Computed values

crystal & symmetry & theory & result & measured \\
\hline
As2CsK2Rb3 & P3m1 & r2SCAN+rVV10 shifted to the HSE06 gap & refractive index in the long-wavelength limit 2.59; clamped-ion dielectric permittivity ε(∞) 6.69; refractive index at a wavelength of 589 nm 2.79; long-wavelength birefringence 0.134; birefringence at a wavelength of 589 nm 1.065; lowest photon energy with direct absorption coefficient α_dir ≥ 1 μm⁻¹ 0.88 eV & - \\
Pb4Se3Te & Cmmm & r2SCAN+rVV10 shifted to the HSE06 gap & refractive index in the long-wavelength limit 4.25; clamped-ion dielectric permittivity ε(∞) 18.1; refractive index at a wavelength of 589 nm 6.04; long-wavelength birefringence 0.010; birefringence at a wavelength of 589 nm 0.054; lowest photon energy with direct absorption coefficient α_dir ≥ 1 μm⁻¹ 1.09 eV & - \\
LiAgPb2F6 & R-3 & r2SCAN shifted to the HSE06 gap & refractive index in the long-wavelength limit 1.77; clamped-ion dielectric permittivity ε(∞) 3.12; refractive index at a wavelength of 589 nm 1.80; long-wavelength birefringence 0.041; birefringence at a wavelength of 589 nm 0.046; Abbe no. 39 & - \\
As6Ca3Sc2U & C2/m & r2SCAN shifted to the HSE06 gap & refractive index in the long-wavelength limit 3.49; clamped-ion dielectric permittivity ε(∞) 12.2; refractive index at a wavelength of 589 nm 4.69; long-wavelength birefringence 0.333; birefringence at a wavelength of 589 nm 0.697; lowest photon energy with direct absorption coefficient α_dir ≥ 1 μm⁻¹ 1.50 eV & - \\
Ag2K2PuS4 & C2/m & r2SCAN shifted to the HSE06 gap & refractive index in the long-wavelength limit 2.51; clamped-ion dielectric permittivity ε(∞) 6.30; refractive index at a wavelength of 589 nm 2.15; long-wavelength birefringence 0.445; birefringence at a wavelength of 589 nm 0.481; lowest photon energy with direct absorption coefficient α_dir ≥ 1 μm⁻¹ 1.45 eV & - \\
NaBN2H6 & P21/c & r2SCAN shifted to the HSE06 gap & refractive index in the long-wavelength limit 1.56; clamped-ion dielectric permittivity ε(∞) 2.44; refractive index at a wavelength of 589 nm 1.58; long-wavelength birefringence 0.041; birefringence at a wavelength of 589 nm 0.041; Abbe no. 46 & - \\
LiBi3O4Cl2 & Amm2 & r2SCAN shifted to the HSE06 gap with spin–orbit coupling & refractive index in the long-wavelength limit 2.21; clamped-ion dielectric permittivity ε(∞) 4.90; refractive index at a wavelength of 589 nm 2.30; long-wavelength birefringence 0.150; birefringence at a wavelength of 589 nm 0.173; Abbe no. 18 & - \\
LiNbO3 & P21/c & r2SCAN shifted to the HSE06 gap & refractive index in the long-wavelength limit 2.03; clamped-ion dielectric permittivity ε(∞) 4.13; refractive index at a wavelength of 589 nm 2.09; long-wavelength birefringence 0.141; birefringence at a wavelength of 589 nm 0.153; Abbe no. 28 & LiNbO3 (R3c): refractive index = 2.27 (at 700 nm), electronic permittivity = 4.5 (single crystal, at 1060 nm, square of refractive index at 1.06 um), size of the birefringence = 0.09 (single crystal, at 589 nm) \\
K2PuSbTe4 & P2/m & r2SCAN+rVV10 shifted to the HSE06 gap & refractive index in the long-wavelength limit 2.87; clamped-ion dielectric permittivity ε(∞) 8.25; refractive index at a wavelength of 589 nm 3.11; long-wavelength birefringence 0.398; birefringence at a wavelength of 589 nm 0.656; lowest photon energy with direct absorption coefficient α_dir ≥ 1 μm⁻¹ 1.86 eV & - \\
MgO7P2V & P-1 & r2SCAN+U shifted to the HSE06 gap & refractive index in the long-wavelength limit 1.68; clamped-ion dielectric permittivity ε(∞) 2.81; refractive index at a wavelength of 589 nm 1.69; long-wavelength birefringence 0.013; birefringence at a wavelength of 589 nm 0.014; Abbe no. 69 & - \\
C6H15NO4 & C2 & r2SCAN+rVV10 shifted to the HSE06 gap & refractive index in the long-wavelength limit 1.55; clamped-ion dielectric permittivity ε(∞) 2.40; refractive index at a wavelength of 589 nm 1.56; long-wavelength birefringence 0.052; birefringence at a wavelength of 589 nm 0.055; Abbe no. 73 & - \\
Br4CdCsK & P21/m & r2SCAN+rVV10 shifted to the HSE06 gap & refractive index in the long-wavelength limit 1.72; clamped-ion dielectric permittivity ε(∞) 2.97; refractive index at a wavelength of 589 nm 1.76; long-wavelength birefringence 0.022; birefringence at a wavelength of 589 nm 0.022; Abbe no. 30 & - \\
K2O12P4Pb & I-4 & r2SCAN shifted to the HSE06 gap & refractive index in the long-wavelength limit 1.63; clamped-ion dielectric permittivity ε(∞) 2.66; refractive index at a wavelength of 589 nm 1.65; long-wavelength birefringence 0.020; birefringence at a wavelength of 589 nm 0.021; Abbe no. 55 & - \\
Na2TbAcSe4 & P2/m & r2SCAN+rVV10 shifted to the HSE06 gap & refractive index in the long-wavelength limit 2.33; clamped-ion dielectric permittivity ε(∞) 5.42; refractive index at a wavelength of 589 nm 2.48; long-wavelength birefringence 0.120; birefringence at a wavelength of 589 nm 0.157; Abbe no. 11 & - \\
K2MoO3(C2O4)·H2O & P21/c & r2SCAN+U+rVV10 shifted to the HSE06 gap & refractive index in the long-wavelength limit 1.73; clamped-ion dielectric permittivity ε(∞) 3.00; refractive index at a wavelength of 589 nm 1.77; long-wavelength birefringence 0.115; birefringence at a wavelength of 589 nm 0.121; Abbe no. 28 & - \\
C12H11BrO4S & P-1 & r2SCAN+rVV10 shifted to the HSE06 gap & refractive index in the long-wavelength limit 1.76; clamped-ion dielectric permittivity ε(∞) 3.11; refractive index at a wavelength of 589 nm 1.80; long-wavelength birefringence 0.315; birefringence at a wavelength of 589 nm 0.360; Abbe no. 25 & - \\